Computed values

wadsleyite (magnesium orthosilicate), Li<sub>Mg</sub>, site at 0 0 0, multiplicity 4, Wyckoff letter a
functional: DD-RSH-CAM
remark: further charges may be stable
(+/0) CTL above the VBM: 1.60 eV
(+/0) CTL below the CBM: 7.24 eV
(0/−) CTL above the VBM: 2.08 eV
(0/−) CTL below the CBM: 6.76 eV

Ag1 Cu2 P1 S4 (Pmn2<sub>1</sub>), Ag<sub>i</sub>
functional: DFT-HSE06
(+/−) CTL above the VBM: 1.91 eV
(+/−) CTL below the CBM: 0.52 eV

antifluorite potassium telluride, Sr<sub>K</sub>
functional: DD-RSH-CAM
(+/0) CTL above the VBM: 4.09 eV
(+/0) CTL below the CBM: 0.14 eV

Lu4Zr3O12 (P1), Zr on Lu's site, site 1a at 0.09 0.55 0.25
functional: r2SCAN with HSE06 band edges
remark: further charges may be stable
(+/0) CTL above the VBM: 5.00 eV
(+/0) CTL below the CBM: 0.95 eV

c-zirconium(IV) nitride (I-43d), O<sub>N</sub>
functional: DFT-HSE06
(+/0) CTL above the VBM: 1.56 eV
(+/0) CTL below the CBM: 0.00 eV

tetragonal yttrium oxyfluoride, S<sub>F</sub>
functional: DFT-HSE06
(2+/+) CTL above the VBM: 0.67 eV
(2+/+) CTL below the CBM: 5.97 eV
(+/−) CTL above the VBM: 2.10 eV
(+/−) CTL below the CBM: 4.53 eV

lithium hexafluoroantimonate (R-3), Si<sub>Sb</sub>
functional: DFT-HSE06
(+/0) CTL above the VBM: 2.03 eV
(+/0) CTL below the CBM: 5.73 eV
(0/−) CTL above the VBM: 2.46 eV
(0/−) CTL below the CBM: 5.30 eV

S3 Ta1 Tl1 (Pnma), V<sub>S</sub>, 4c position, (x, y, z) = (0.25, 0.25, 0.79)
functional: DFT-HSE06
remark: further charges may be stable
(2+/+) CTL above the VBM: 1.07 eV
(2+/+) CTL below the CBM: 0.02 eV
(+/0) CTL above the VBM: 1.09 eV
(+/0) CTL below the CBM: 0.00 eV

4H-silicon carbide, Mg<sub>Si</sub>–C<sub>i</sub>
functional: DFT-r2SCAN
remark: Mg_Si–C_i can rearrange into a lower defect
(+/0) CTL above the VBM: 0.30 eV
(0/−) CTL above the VBM: 1.52 eV
(−/2−) CTL above the VBM: 2.13 eV

SrLaInO4 (Pca21), N on O's site, site 4a at 0.03 0.95 0.69
functional: r2SCAN with HSE06 band edges
remark: further charges may be stable
(3+/0) CTL above the VBM: 0.95 eV
(3+/0) CTL below the CBM: 3.36 eV
(0/−) CTL above the VBM: 1.80 eV
(0/−) CTL below the CBM: 2.51 eV

silver permanganate (P2<sub>1</sub>/c), Mn<sub>i</sub>
functional: r2SCAN with HSE06 band edges
(2+/+) CTL above the VBM: 0.56 eV
(2+/+) CTL below the CBM: 0.88 eV
(+/0) CTL above the VBM: 0.92 eV

diamond cubic silicon, F<sub>i</sub>
functional: DFT-HSE06
(+/−) CTL above the VBM: 0.80 eV
(+/−) CTL below the CBM: 0.34 eV

Cu2 Mg1 Se4 Si1 (Pmn2<sub>1</sub>), N<sub>Se</sub>, site at 0 0.7 0.34, multiplicity 2, Wyckoff letter a
functional: r2SCAN with HSE06 band edges
remark: further charges may be stable
(0/−) CTL above the VBM: 0.46 eV
(0/−) CTL below the CBM: 1.64 eV

Ag2 In1 O4 Sc1 (P-3m1), N<sub>O</sub>, Wyckoff 2d, x = 1/3, y = 2/3, z = 0.41
functional: DD-RSH-CAM
remark: further charges may be stable
(0/−) CTL above the VBM: 1.68 eV
(0/−) CTL below the CBM: 1.24 eV

Ag2 Ge1 Hg1 S2 Te2 (C2), F<sub>S</sub>
functional: r2SCAN+rVV10 with HSE06 band edges
(+/0) CTL above the VBM: 0.85 eV
(+/0) CTL below the CBM: 0.01 eV

Al4C2SeS (I-4), interstitial H
functional: DFT-HSE06
(+/−) CTL above the VBM: 1.86 eV
(+/−) CTL below the CBM: 0.43 eV

Pt2 Se3 Tl1 (P-3m1), V<sub>Tl</sub>
functional: DFT-HSE06
(0/−) CTL above the VBM: 0.01 eV
(0/−) CTL below the CBM: 0.98 eV

La1 Te3 Y1 (Cmcm), Mg<sub>Y</sub>
functional: DD-RSH-CAM
(0/−) CTL above the VBM: 0.02 eV
(0/−) CTL below the CBM: 0.59 eV

B-tantalum pentoxide, F<sub>i</sub>
functional: DD-RSH-CAM
(3+/2+) CTL above the VBM: 1.70 eV
(3+/2+) CTL below the CBM: 4.01 eV
(2+/+) CTL above the VBM: 2.67 eV
(2+/+) CTL below the CBM: 3.04 eV
(+/−) CTL above the VBM: 2.72 eV
(+/−) CTL below the CBM: 2.99 eV

perovskite YGaO3 (Pnma), interstitial H
functional: DD-RSH-CAM
(+/−) CTL above the VBM: 5.71 eV
(+/−) CTL below the CBM: 1.30 eV

Bi2 O5 Sr2 (P2<sub>1</sub>/m), Sn<sub>Bi</sub>, 2e site (0.62, 0.25, 0.04)
functional: r2SCAN with HSE06 band edges
(+/−) CTL above the VBM: 1.93 eV
(+/−) CTL below the CBM: 1.28 eV

TlLaGeSe4 (Pbca), Mg on La's site
functional: r2SCAN+rVV10 with HSE06 band edges
(+/0) CTL above the VBM: 0.22 eV
(+/0) CTL below the CBM: 1.77 eV
(0/−) CTL above the VBM: 0.33 eV
(0/−) CTL below the CBM: 1.66 eV

CuC<sub>3</sub>NH<sub>4</sub>I (P-1), V<sub>I</sub>
functional: DD-RSH-CAM
(+/0) CTL above the VBM: 2.84 eV
(+/0) CTL below the CBM: 0.52 eV
(0/−) CTL above the VBM: 2.90 eV
(0/−) CTL below the CBM: 0.46 eV

Sb2O3 (Pccn), interstitial O
functional: DFT-HSE06
remark: further charges may be stable
(0/2−) CTL above the VBM: 1.57 eV
(0/2−) CTL below the CBM: 1.62 eV

calcium metagermanate garnet, V<sub>O</sub>, 16f site, fractional coordinates 0.07, 0.33, 0.03
functional: DFT-HSE06
remark: further charges may be stable
(2+/0) CTL above the VBM: 2.86 eV
(2+/0) CTL below the CBM: 1.71 eV

alpha-AgGaO2 (R-3m), interstitial O
functional: DFT-HSE06
(+/0) CTL above the VBM: 0.40 eV
(+/0) CTL below the CBM: 1.62 eV
(0/−) CTL above the VBM: 1.62 eV
(0/−) CTL below the CBM: 0.40 eV
(−/2−) CTL above the VBM: 1.83 eV
(−/2−) CTL below the CBM: 0.19 eV

ordered Ga<sub>0.125</sub>Al<sub>0.875</sub>N (Cm), N<sub>Ga</sub>
functional: r2SCAN with HSE06 band edges
(2+/+) CTL above the VBM: 1.21 eV
(2+/+) CTL below the CBM: 4.02 eV
(+/0) CTL above the VBM: 2.30 eV
(+/0) CTL below the CBM: 2.92 eV
(0/−) CTL above the VBM: 2.86 eV
(0/−) CTL below the CBM: 2.37 eV

Li5 O5 Ta1 (C2/m), Li<sub>Ta</sub>
functional: DFT-HSE06
(3−/4−) CTL above the VBM: 2.81 eV
(3−/4−) CTL below the CBM: 2.55 eV

calcium magnesium silicide (Pnma), H<sub>i</sub>
functional: DD-RSH-CAM
remark: further charges may be stable
(+/−) CTL above the VBM: 0.02 eV
(+/−) CTL below the CBM: 0.18 eV

amorphous zinc-tin-oxygen (20 at.% Zn, 20 at.% Sn and 60 at.% O), Ti<sub>Sn</sub>, ⟨…⟩ over sites
functional: DFT-HSE06
remark: this method failed its lab check; a learned potential made the glass; only 2 of 6 sites gave a value
(0/−) CTL above the VBM: 3.59 eV
(0/−) CTL below the CBM: -1.12 eV

Al17 N3 O21 (P1), S<sub>N</sub>, site at 0.48 0.24 0.51, multiplicity 1, Wyckoff letter a
functional: DFT-HSE06
remark: further charges may be stable
(+/0) CTL above the VBM: 4.65 eV
(+/0) CTL below the CBM: 1.21 eV
(0/−) CTL above the VBM: 5.12 eV
(0/−) CTL below the CBM: 0.75 eV

magnesium chloride diammoniate (C2/m), V<sub>Cl</sub>
functional: r2SCAN+rVV10 with HSE06 band edges
remark: The perfect crystal gains by a distortion that a defect or a carrier set off in another calculation, so it is probably unstable at 0 K, and these numbers are for the undistorted form
(+/0) CTL above the VBM: 4.69 eV
(+/0) CTL below the CBM: 1.68 eV
(0/−) CTL above the VBM: 5.57 eV
(0/−) CTL below the CBM: 0.80 eV